Formula & Symmetry & System & Theory & Remark & Result \\
\hline
CdIn4As4S & R3m & Cd on In's site, site 3a at 0 0 0.4, in the growth that favours it most & r2SCAN+rVV10 with HSE06 band edges & - & formation energy with Fermi level at valence band top (charge 0) 0.43 eV; formation energy with Fermi level at valence band top (charge -1) 0.46 eV \\
Mn$_{3}$FeAl$_{4}$ & P4/mmm & (110) plane strained biaxially by -1.5% & DFT (PBEsol) & - & lowest optical phonon at the zone centre (negative if imaginary) 127.7 cm⁻¹ \\
RuNi$_{4}$Al$_{5}$ & P4/mmm & Pb atom occupying an Al lattice site ($\mathrm{Pb_{Al}}$) (site 3 of 3), 1 out of 20 & HSE06 hybrid DFT & - & substitution energy 2.68 eV \\
orthorhombic GeSe(100)/cubic GaN(110) heterostructure & - & - & r2SCAN+rVV10 with HSE06 band edges & - & valence offset (film less substrate) 1.32 eV; conduction offset (film less substrate) -0.35 eV \\
Ag$_{2}$ZnSiS$_{2}$Se$_{2}$ & C2 & - & HSE06 hybrid DFT & - & formation energy -0.53 eV per atom \\
ScNi$_{2}$Ge & P6$_{3}$/mmc & - & r2SCAN meta-GGA & - & interband ε2 (3 eV) 11; interband ε2 (5 eV) 9.5 \\
AlGeP & P3m1 & - & r2SCAN meta-GGA & - & energy above hull 63 meV/atom; cohesive energy 4.05 eV/atom; density 3.38 g/cm³ \\
C$_{18}$H$_{6}$F$_{18}$N$_{2}$ & P$\bar{1}$ & - & r2SCAN+rVV10 & - & field gradient Vzz (N) -10.0 ×10²¹ V/m²; field gradient's asymmetry (N) 0.32; quadrupole coupling size (N) 4.96 MHz; highest NQR line (N) 4.11 MHz \\
KCo2Cr3S8 & C2/m & - & r2SCAN meta-GGA & - & field gradient Vzz (K) -2.74 ×10²¹ V/m²; field gradient's asymmetry (K) 0.54; quadrupole coupling size (K) 4.00 MHz; highest NQR line (K) 2.09 MHz; field gradient Vzz (Co) -1.98 ×10²¹ V/m²; field gradient's asymmetry (Co) 0.41 \\
Mg3Hg2O5 & I4/mmm & - & r2SCAN meta-GGA & - & density 7.755 g/cm³; mean distance to the nearest neighbour 2.105 Å; lattice constant a 3.175 Å; lattice constant c 23.54 Å; mean distance from the Hg site to its 6 nearest neighbours 2.430 Å \\
Nb$_{2}$O$_{3}$ & R$\bar{3}$ & - & r2SCAN meta-GGA & - & mean Bader basin volume (Nb) 11.8 Å³; mean Bader basin volume (O) 14.1 Å³ \\
rutile GeO$_{2}$ & - & Si-N pair ($\mathrm{Si_{Ge}}$–$\mathrm{N_{O}}$) & PBE0 & N_O–Si_Ge(+5) may not be converged; N_O–Si_Ge(+4) has rearranged away from the named sites & transition level above valence band (+5/+4) 0.75 eV \\
AuGeP$_{2}$ & I$\bar{4}$2d & neutral P vacancy ($\mathrm{V_{P}}$), 32-atom supercell, referenced to the pure elements & PET-OMat-S (machine-learned potential) & - & formation energy 1.04 eV \\
ZrPt$_{2}$Cu & Pmmn & - & r2SCAN meta-GGA & - & volume 15.7 Å³ per atom \\
Na$_{2}$TiWO$_{6}$ & P4mm & - & r2SCAN shifted to the HSE06 gap & - & refractive index at long wavelengths 2.18; electronic permittivity 4.74; refractive index at 589 nm 2.27; birefringence at long wavelengths 0.089; birefringence at 589 nm 0.122; Abbe number 17 \\
Y3Ni6Ga2 & Im-3m & - & r2SCAN meta-GGA & - & states at the Fermi level 0.64 per eV per atom \\
CuVO$_{4}$ & Imma & neutral vanadium vacancy ($\mathrm{Vac_{V}}$), V-rich limit & r2SCAN+rVV10 & - & unrelaxed formation energy 15.13 eV \\
garnet Y$_{3}$Al$_{5}$O$_{12}$ & - & Cu interstitial migration, +2 charge state, unpaired electrons: 1 & HSE06 hybrid DFT & this method missed its lab check & migration barrier (along [1 -1 -1]) 0.56 eV \\
HfZrO4 & Pc & Sr on Hf's site next to Ta on Hf's site, an ordered alloy & PBE0 & the host may rearrange around Sr_Hf–Ta_Hf(+1) & transition level above valence band (+1/-1) 1.47 eV \\
RbTaF$_{3}$ & Pm$\bar{3}$m & (001) plane strained biaxially by -0.75% & r2SCAN meta-GGA & - & lowest optical phonon at the zone centre (negative if imaginary) 76.81 cm⁻¹ \\
C15H10AgN5O4 & No. 4 & - & r2SCAN+rVV10 & - & nearest neighbours (N–H) 1.02 Å; nearest neighbours (C–H) 1.08 Å; nearest neighbours (C–N) 1.16 Å; nearest neighbours (C–O) 1.23 Å; nearest neighbours (O–N) 1.24 Å; nearest neighbours (C–C) 1.38 Å \\
Cs$_{3}$NaU$_{3}$Se$_{8}$ & R$\bar{3}$m & - & r2SCAN+rVV10 & - & electron mass (in the ab plane) 3.1 m_e \\
Ni2Pd3 & C2/c & - & r2SCAN meta-GGA & - & resistivity times mean free path along worst axis 11.4 ×10⁻¹⁶ Ω m²; spin polarisation of current 47 % \\
Tl3VO4 & Imm2 & -1.5% uniaxial strain along [100] & r2SCAN meta-GGA & - & longest distance from V to its first shell of neighbours 1.727 Å; mean transverse strain 0.557 % \\
Zr$_{6}$IrCu$_{5}$ (010) surface & Cmmm & thickness t = 6.8 Å & r2SCAN meta-GGA & doubtful: the cells may differ in a second way, such as a distortion that only some of them made, so their differences needn't come from the stated change & surface energy 1.80 J/m² \\
Bi$_{3}$(TeO$_{6}$)(BO$_{3}$) & P6$_{3}$ & at 300 kelvin & r2SCAN meta-GGA & - & cubic forces at classical thermal displacements percent of harmonic 13; four phonon percent of heat carrying phonons scattering 8; tunnelling percent of conductivity 17 \\
amorphous Al$_{0.29}$Ta$_{0.27}$Hf$_{0.25}$Si$_{0.19}$O$_{1.99}$ & - & - & r2SCAN+rVV10 & a learned potential made the glass; this method failed its lab check; its conductivities tend to be low & Allen-Feldman thermal conductivity (100 K) 0.345 W/(m K); Allen-Feldman thermal conductivity (150 K) 0.476 W/(m K); Allen-Feldman thermal conductivity (200 K) 0.574 W/(m K); Allen-Feldman thermal conductivity (250 K) 0.648 W/(m K); Allen-Feldman thermal conductivity (400 K) 0.778 W/(m K); Allen-Feldman thermal conductivity (500 K) 0.822 W/(m K) \\
Ni$_{2}$RuRh & I$\bar{4}$m2 & - & r2SCAN meta-GGA & - & plasma frequency 5.65 eV; rms Fermi velocity 3.92 ×10⁵ m/s; resistivity times mean free path 6.44 ×10⁻¹⁶ Ω m²; lowest plasma frequency 3.34 eV; highest plasma frequency 6.51 eV; resistivity times mean free path along best axis 5.05 ×10⁻¹⁶ Ω m² \\
Sc6Sn2O & Fm-3m & - & r2SCAN meta-GGA & - & mean Bader charge (Sc) 1.10 e; mean Bader charge (Sn) -2.41 e; mean Bader charge (O) -1.59 e \\
V$_{2}$O$_{5}$ & Cmcm & Ti atom occupying a vanadium lattice site ($\mathrm{Ti_{V}}$) & HSE06 hybrid DFT & - & transition level above valence band (+3/+2) 0.59 eV; transition level below conduction band (+3/+2) 3.11 eV; transition level above valence band (+2/+1) 1.80 eV; transition level below conduction band (+2/+1) 1.90 eV; transition level above valence band (+1/-1) 2.10 eV; transition level below conduction band (+1/-1) 1.60 eV \\
AgInTeSe & P1 & - & DFT (PBEsol) & - & formation energy -0.24 eV per atom \\
DyRhSi & Pnma & - & r2SCAN meta-GGA & - & bulk modulus 134 GPa \\